DFT results

- Ba2SiTe2S2 [P2_1/m]: r²SCAN+rVV10 elastic shear modulus 17.3 GPa, Young's modulus E 44.0 GPa, Poisson's ratio (μ) 0.27, mass density 4.70 g/cm^3, hydrostatic bulk modulus 32.2 GPa, universal anisotropic index 1.0
- Hf2ZrIr6Pt3 [C2/m], +1.5% biaxial strain in the (001) plane, other dimensions held: DFT (r2SCAN) lowest optical-branch frequency at the BZ center (negative for an imaginary mode) 83.65 cm⁻¹
- Sr3Cu2Zn2As4 [P-3m1], +2.4% biaxial strain in the (0001) plane: DFT-PBEsol electronic density of states near the Fermi level (within about 0.4 eV) 0.054 states/eV per atom, E_strain 11.20 meV atom⁻¹, mean in-plane stress (negative in compression) 3.370 GPa
- Ni3Cu [Pmmn]: DFT (r2SCAN) 11 component of the elastic stiffness tensor in Voigt notation 369 GPa, 12 component of the elastic stiffness tensor in Voigt notation 121 GPa, 13 component of the elastic stiffness tensor in Voigt notation 118 GPa, 22 component of the elastic stiffness tensor in Voigt notation 340 GPa, 23 component of the elastic stiffness tensor in Voigt notation 159 GPa, 33 component of the elastic stiffness tensor in Voigt notation 338 GPa
- Y4HfN5 [I4]: DFT (r2SCAN) (remark: metallic, and in good metals electrons carry most of the heat) bulk modulus divided by modulus of rigidity 1.31, compressional wave velocity 7.11 km/s, shear-wave speed cs 4.37 km/s, mean sound speed 4.83 km/s, Debye temperature 598 K, minimum lattice thermal conductivity κ_min 1.5 W m⁻¹ K⁻¹
- La3Pt4Ga2 [C2/m]: DFT (r2SCAN) interband imaginary permittivity ε″ at 3 eV 10, interband imaginary permittivity ε″ at 5 eV 9.3
- Ba6HfO8 [Fm-3m], at 4 GPa: HSEsol calculated band gap 3.83 eV
- Co2PdNi [P-6m2], (11-20)-oriented surface, 6.4 Å film: DFT-PBEsol mean nearest-neighbour (NN) spacing 2.393 Å, film thickness (nucleus to nucleus) 5.534 Å, shortest interatomic distance d_min 2.305 Å
- Sc2PTe2 [R-3m]: r²SCAN+rVV10 principal component of the electric field gradient at the tellurium site -14.2 ×10²¹ V/m², EFG asymmetry parameter η at the Te site 0.00
- CdAs2 (cadmium diarsenide) [I4_122]: DFT (r2SCAN) binding energy Eb of the Frohlich hole polaron 5 meV, Fröhlich polaron binding energy Ep (electron) 6 meV
- Ni2CuAl [R-3m], Ag-on-Ni substitution (next to 3 Al and 9 Ni), 6.25% Ag: DFT (r2SCAN) unit-cell edge length a 2.614 Å, lattice parameter c 48.26 Å, mean distance between the dopant and its 12 nearest neighbours 2.596 Å, ΔV_atom/V_atom 2.199 %
- EuNi2P2 [I4/mmm]: DFT (r2SCAN) mean interband ε″ (800–2500 nm) 30
- corundum (aluminum oxide), C-on-O substitution adjacent to a Cu interstitial: PBE0 (remark: the host may rearrange around C_O–Cu_i(+3); a level of C_O–Cu_i may be missing) metastable E(+3/+2) - E_VBM 2.81 eV
- BaCo2Ge [P6_3/mmc], at 3 GPa: hybrid DFT (HSE06) calculated band gap 0.00 eV
- Zr3N2 [R-3m]: OFR2 V/N 14.4 A^3/atom
- La6NiAs2 [P-62m]: r²SCAN+rVV10 NN La–Ni separation 2.87 Å, NN La–As separation 3.22 Å
- Sn6AsTe3S2 [C2/m]: r²SCAN+rVV10 S quadrupolar coupling constant CQ (absolute value) 3.37 MHz, highest nuclear quadrupole resonance frequency of sulfur 1.70 MHz
- Mg2In [P-1]: DFT (r2SCAN) bulk elastic modulus 45 GPa
- Ruddlesden–Popper BaLa2In2O7, at 300 K: DFT (r2SCAN) frequency at which the normalised accumulated lattice thermal conductivity reaches 50% 45 cm⁻¹, frequency at which the normalised accumulated lattice thermal conductivity reaches 90% 205 cm⁻¹
- Ti3CrCo2 [Cmmm]: DFT (r2SCAN) mass density 6.40 g/cm^3, formation energy with respect to competing phases 52 meV atom⁻¹, E_coh per atom 4.72 eV per atom, DOS(EF) 0.77 per eV per atom
- HfRhPtAu [I-4m2]: DFT (r2SCAN) 11 component of the elastic stiffness tensor in Voigt notation 285 GPa, 12 component of the elastic stiffness tensor in Voigt notation 167 GPa, 13 component of the elastic stiffness tensor in Voigt notation 185 GPa, 33 component of the elastic stiffness tensor in Voigt notation 303 GPa, 44 component of the elastic stiffness tensor in Voigt notation 114 GPa, 66 component of the elastic stiffness tensor in Voigt notation 120 GPa
- amorphous Ta0.84Ba0.16O2.26: r²SCAN+rVV10 (remark: a learned potential made the glass) harmonic cV at 100 K 0.135 J/(g K), harmonic cV at 150 K 0.191 J/(g K), harmonic cV at 200 K 0.234 J/(g K), harmonic cV at 250 K 0.266 J/(g K), harmonic cV at 300 K 0.290 J/(g K), harmonic cV at 400 K 0.323 J/(g K)
- Sc4PS4 [I4/m]: DFT (r2SCAN) V/N 19.9 A^3/atom
- TiTaB2 [Amm2]: DFT (r2SCAN) λ 0.30, partial λ of the lowest three phonon branches relative to λ_tot 30 %, superconducting Tc 0.00 K, superconducting Tc from anisotropic theory 0.00 K, phonon-enhanced Sommerfeld coefficient 4.5 mJ/(K² mol of formula units), spin-summed density of states at the Fermi energy 0.37 per eV per atom
- Al3CrO6 [Pc]: r²SCAN+U average self-force constant of Al 320 N/m, average self-force constant of Cr 442 N/m, average self-force constant of O 289 N/m
- Sr6Al7O16F [I-42d]: DFT (r2SCAN) bulk elastic modulus 106 GPa
- Bi6ZnO8(SO4)2 [C2]: DFT (r2SCAN) largest linear electro-optic coefficient 2.44 pm/V, maximum n³r 23.6 pm/V, largest n³r divided by the dielectric constant along the field 0.96 pm/V
- CuAl [Pnma]: DFT (r2SCAN) resistivity temperature coefficient α at 300 K 0.37 % per K, ρ(77 K) 0.94 uOhm cm, resistivity of a 8 nm nanowire along the most favorable of the three axes at 300 K 15 uOhm cm, electronic mean free path λ at T = 300 K weighted by contribution to the current 21 nm, Drude momentum relaxation time at 300 K 16 fs, electronic thermal conductivity κe at 300 K estimated using the Wiedemann-Franz law 120 W m⁻¹ K⁻¹
- FePSe [Pmn2_1]: DFT (r2SCAN) net magnetic moment μ 0.28 Bohr magnetons per atom
- P21/m Ta2Se3(10-1) on P-4m2 InGaP2(100) [zincblende (110)]: r²SCAN+rVV10 with HSE06 band edges (remark: this method failed a lab check: a barrier's change between two metals on one substrate) Ec − EF at the interface 0.935 eV, EF − Ev at the interface 0.845 eV
- Ca2CoWO6 [P21/c], at 600 K: r²SCAN+U median heat-carrier MFP 11 nm, median vg of heat-carrying phonons 3.1 km/s, median heat-carrier lifetime 3.2 ps
- Ba12Ga7O [R-3]: DFT (r2SCAN) Ba 5d partial density of states at the Fermi level per eV per Ba atom 0.24, Ga 4s partial density of states at the Fermi level per eV per Ga atom 0.011, Ga 4p partial density of states at the Fermi level per eV per Ga atom 0.50, O 2p partial density of states at the Fermi level per eV per O atom 0.011